## calcium-ferrite-type CaGa2O4 [Pnma]
r2SCAN, harmonic, at constant volume results
harmonic vibrational heat capacity at 298 K calculated with r2SCAN: 134.4 J/(mol K)

## Be8Zn2PoTe9 [Pm]
r2SCAN+rVV10, harmonic, at constant volume results
harmonic vibrational heat capacity at 298 K calculated with r2SCAN: 430 J/(mol K)

## Al2BeSiN4 [I-4]
r2SCAN, harmonic, at constant volume results
harmonic vibrational heat capacity at 298 K calculated with r2SCAN: 110.4 J/(mol K)

## anti-CdI2-type Ti2O [P-3m1]
r2SCAN, harmonic, at constant volume results
harmonic vibrational heat capacity at 298 K calculated with r2SCAN: 61.5 J/(mol K)

## ThLa4N5 [I4/m]
r2SCAN, harmonic, at constant volume results
harmonic vibrational heat capacity at 298 K calculated with r2SCAN: 227 J/(mol K)

## CdAu4 [I4/m]
r2SCAN, harmonic, at constant volume results
harmonic vibrational heat capacity at 298 K calculated with r2SCAN: 123.0 J/(mol K)

## Sc3SnN [Pm-3m]
r2SCAN, harmonic, at constant volume results
harmonic vibrational heat capacity at 298 K calculated with r2SCAN: 109.5 J/(mol K)

## antiperovskite AlLa3N, at: R
r2SCAN, harmonic, at constant volume results
harmonic vibrational heat capacity at 298 K calculated with r2SCAN: 118.0 J/(mol K)

## B2O3 [I213], at: H
r2SCAN, harmonic, at constant volume results
harmonic vibrational heat capacity at 298 K calculated with r2SCAN: 61.0 J/(mol K)
experiment: B2O3 (phase not stated): heat capacity = 62.761 J/(mol K) (298.15 K, crystalline)

## BiAgCl4 [P2/c]
r2SCAN, harmonic, at constant volume results
harmonic vibrational heat capacity at 298 K calculated with r2SCAN: 144.6 J/(mol K)

## tricopper silicide (Cu3Si) [P63/mmc]
r2SCAN, harmonic, at constant volume results
harmonic vibrational heat capacity at 298 K calculated with r2SCAN: 92.8 J/(mol K)

## B27 titanium monosilicide (TiSi)
r2SCAN, harmonic, at constant volume results
harmonic vibrational heat capacity at 298 K calculated with r2SCAN: 41.6 J/(mol K)
experiment: heat capacity = 45.4 J/(mol K) (298 K)

## BiScB2O6 [R-3]
r2SCAN, harmonic, at constant volume results
harmonic vibrational heat capacity at 298 K calculated with r2SCAN: 163 J/(mol K)

## platinum monosilicide (PtSi) [P212121]
r2SCAN, harmonic, at constant volume results
harmonic vibrational heat capacity at 298 K calculated with r2SCAN: 45.0 J/(mol K)

## Hf2MgLi2N4 [R-3m]
r2SCAN, harmonic, at constant volume results
harmonic vibrational heat capacity at 298 K calculated with r2SCAN: 163.8 J/(mol K)

## ZrHf2Ge2 [P4/mbm]
r2SCAN, harmonic, at constant volume results
harmonic vibrational heat capacity at 298 K calculated with r2SCAN: 118.5 J/(mol K)